At the GGA-PBEsol level, TiSi$_{2}$O$_{6}$ (C2) shows a mean Grüneisen parameter at 300 K of 0.431, a heat capacity at constant pressure at 300 K of 145.80 J/(mol K) and an entropy at 298.15 K of 155.43 J/(mol K).